First-principles data

r2SCAN with HSE06 band edges run on Os2Si3 in Pbcn, Sb atom occupying a Si lattice site, 8d (0.13, 0.4, 0.4), at the defect's most favourable chemical potentials finished: formation energy with the Fermi level at midgap = 1.11 eV
r2SCAN meta-GGA run on Mg6In2Ga in C2/m finished: distance between the nearest magnesium and gallium atoms = 2.99 Å, distance between the nearest magnesium and indium atoms = 3.04 Å
r2SCAN+rVV10 run on HfTe4Ti2 in C2/m finished: worst-axis resistivity scaling figure of merit ρ0 × λ = 87.6 ×10⁻¹⁶ Ω m², degree of spin polarization of the current = 19 %
HSE06 hybrid DFT run on C16H26N2O7 in P1 finished: calculated band-gap energy = 5.4 eV
r2SCAN meta-GGA run on Si5V6 in Ibam finished: first moment of the normalized vanadium partial phonon density of states = 254 cm-1, first moment of the normalized silicon partial phonon density of states = 338 cm-1
r2SCAN meta-GGA run on Dy2Tl in Pmmn finished: modulus of rigidity = 28 GPa, modulus of elasticity = 73 GPa
r2SCAN meta-GGA run on SmRh2Ge2 in I4/mmm finished: incompressibility = 141 GPa
r2SCAN meta-GGA run on BiRuS in P2_1/c finished: electronic part of the relative permittivity (εel) = 25.4, ionic dielectric constant = 10.7, index of refraction (n) = 5.04, birefringence Δn = 0.470, below-bandgap Fresnel reflectance = 0.447, clamped-ion polarisability = 12.6 Å³ per formula unit
r2SCAN+rVV10 run on P6_3/mmc La (0001) on top of Fd-3m C (111) finished: shortest nearest-neighbour distance across the interface = 2.32 Å
r2SCAN+rVV10 run on Ac3Bi2Te in Immm finished: average atomic basin volume of actinium from Bader analysis = 29.2 Å3, average atomic basin volume of bismuth from Bader analysis = 50.5 Å3, average atomic basin volume of tellurium from Bader analysis = 47.4 Å3
HSE06 hybrid DFT run on P2ScY2Zr in Immm finished: V/N = 21 Å³/atom
r2SCAN meta-GGA run on Mo3V3W2 in Immm finished: unscreened Drude plasma energy = 6.83 eV, lowest of the three principal unscreened plasma energies = 6.02 eV, position of the lowest plasmon resonance = 11.39 eV, plasmonic FOM (−Re ε/Im ε) at 633 nm = 0.05, solar absorptance αs (opaque) = 34 %, light transmittance τv of a 10 nm layer = 16 %